According to r²SCAN+rVV10, C26H12N4S2 (space group P-1) has a calculated direct gap Eg^dir of 0.60 eV.